{"formula": "hexagonal close-packed Ir", "xc": "DFT-PBEsol", "cell volume V (2 atoms) [Å³]": 28.29}